DFT results

ScNbO4 (I41/a) by PBEsol → energy per atom referenced to the P-4m2 structure -87.35 meV atom⁻¹